Simulation summary

Ti<sub>3</sub>C<sub>2</sub>P(10-10) surface (P6<sub>3</sub>/mmc, no. 194) by r²SCAN -> electron work function 4.5 eV
Ti<sub>2</sub>Re(001) surface (I4/mmm, no. 139) by PBEsol -> electron work function 3.6 eV
NbBe12 (I4/mmm), (101) surface, ending in Be over NbBe4 by r²SCAN -> electron work function 4.7 eV
ZrAuZn<sub>2</sub>(110) surface (F-43m, no. 216), slab thickness = 4.5 Å by HSE06 -> electron work function 4.2 eV
ZrCo<sub>2</sub>Si<sub>2</sub>(105) surface (I4/mmm, no. 139), spin-restricted by r²SCAN -> electron work function 4.1 eV
Hf2Zn (I4/mmm), (103) surface by r²SCAN -> electron work function 4.4 eV
Ru<sub>5</sub>Si<sub>3</sub>(201) surface (Pbam, no. 55) by r²SCAN -> electron work function 4.9 eV
RhCu<sub>8</sub>(411) surface (I4/mmm, no. 139) by r²SCAN -> electron work function 4.7 eV
SrMg<sub>2</sub>AuGa(100) surface (I4mm, no. 107), slab thickness = 8.9 Å by r2SCAN+SOC -> electron work function 3.4 eV
ScAg<sub>2</sub>(001) surface (I4/mmm, no. 139), terminated by Ag over Sc by r²SCAN -> electron work function 4.4 eV
FeB-type NdPt(100) surface, terminated by Pt over Nd by r²SCAN -> electron work function 3.8 eV
CaZn(110) surface (Pm-3m, no. 221), slab thickness = 15.3 Å by r²SCAN -> electron work function 3.1 eV
ScTiRu<sub>2</sub>(111) surface (Fm-3m, no. 225), terminated by Sc over Ru by r²SCAN -> electron work function 3.0 eV
cubic VFeSb(111) surface, terminated by Sb over Fe by r²SCAN -> electron work function 4.9 eV
ScS (P63/mmc), (11-20) surface, 3.6 Å film by LDA -> electron work function 4.1 eV
AuSnBi2 (Pmmn), (100) surface, 3.9 Å film by r2SCAN+SOC (remark: doubtful) -> electron work function 4.2 eV
HfZr<sub>4</sub>O(71-1) surface (C2/c, no. 15) by r²SCAN -> electron work function 3.3 eV
Fe<sub>6</sub>AlGe(112) surface (P4/mmm, no. 123) by r²SCAN -> electron work function 4.7 eV
FeCo<sub>4</sub>Ni<sub>7</sub>(122) surface (P-1, no. 2) by r²SCAN -> electron work function 5.0 eV
BaPt3Zn2 (P6/mmm), (30-31) surface by r2SCAN+rVV10 -> electron work function 3.7 eV
CoNi<sub>2</sub>, (0001) slab, film thickness ~12 Å, {111}-oriented with respect to the parent cubic axes, Fe in place of the outermost Ni by BLYP -> electron work function 4.6 eV
TaMoS4 (Pc), sheet, 2 layers by TASK -> electron work function 6.1 eV
MgZr2Pt (P4mm), (110) surface, 11.7 Å film by PBEsol -> electron work function 3.9 eV
CaAu<sub>2</sub>Al(100) surface (Pnma, no. 62), slab thickness = 3.7 Å by PBEsol -> electron work function 3.8 eV